DFT results

* glassy 72.7SiO<sub>2</sub>–13.3B<sub>2</sub>O<sub>3</sub>–7.9Al<sub>2</sub>O<sub>3</sub>–6.1ZrO<sub>2</sub> (mol%): r²SCAN with HSE06's shift (remark: a learned potential made the glass) calculated Tauc-plot optical bandgap 5.831 eV, index of refraction at 633 nm 1.516
* amorphous Al30Hf9O57.4N3.7: r²SCAN with HSE06's shift (remark: a learned potential made the glass) calculated Tauc-plot optical bandgap 5.306 eV, index of refraction at 633 nm 1.823
* amorphous Si25.2Y9.8O65: r²SCAN with HSE06's shift (remark: a learned potential made the glass) calculated Tauc-plot optical bandgap 6.701 eV, index of refraction at 633 nm 1.628
* amorphous Ge18Se82: r²SCAN with HSE06's shift (remark: a learned potential made the glass; this method failed a lab check: Tauc gap, between like materials) calculated Tauc-plot optical bandgap 1.705 eV
* amorphous germanium-tellurium-selenium (44 at.% Ge, 24 at.% Te and 32 at.% Se): r²SCAN with HSE06's shift (remark: a learned potential made the glass; this method failed a lab check: Tauc gap, between like materials) calculated Tauc-plot optical bandgap 0.733 eV
* amorphous Si30.3Zr5.9B3.2O27.3N33.3: r²SCAN with HSE06's shift (remark: a learned potential made the glass) calculated Tauc-plot optical bandgap 3.810 eV, index of refraction at 633 nm 1.916
* amorphous Zr21Si9.7Ti2.7O66.7: r²SCAN with HSE06's shift (remark: a learned potential made the glass) calculated Tauc-plot optical bandgap 4.688 eV, index of refraction at 633 nm 1.996